First-principles data

Formula	Space group	System	Functional	Result
Rb2VTeSe2	C2/m	-	r2SCAN+rVV10	separation of the two highest valence bands in the VBM spin channel 0.01 eV
TiMoGa intermetallic	I4/mmm	-	DFT-r2SCAN	interband ε2 at 0.5 eV 61; interband ε2 at 0.75 eV 42; interband ε2 at 1 eV 38; interband ε2 at 1.25 eV 36; interband ε2 at 1.5 eV 35; interband ε2 at 2 eV 26
NiAsSe	P213	-	DFT-r2SCAN	average phonon frequency of the Ni atoms 196 cm⁻¹; average phonon frequency of the As atoms 174 cm⁻¹; average phonon frequency of the Se atoms 167 cm⁻¹
ordered ZnIn0.5Ga4.5	I4_1/amd	-	DFT-r2SCAN	g(EF) 0.32 per eV per atom
Ge2AsS2	C2/m	(20-1) slab, top layer S, then As	r2SCAN+rVV10	work function 5.32 eV
barium platinum oxide (Ba3Pt2O7)	Cc	(010) slab, top layer BaO, then BaPt	DFT-r2SCAN	outward shift δz of outer O atoms with respect to mid-slab -0.34 angstrom; outward shift δz of outer Ba atoms with respect to mid-slab -0.14 angstrom
strontium manganese tin oxide (Sr2Mn2SnO8)	C2/m	-	r2SCAN+U	maximum spin moment within an atomic sphere 2.63 μ_B
Fe3Ni13	Amm2	-	r2SCAN with spin–orbit coupling	spin magnetization 1.22 T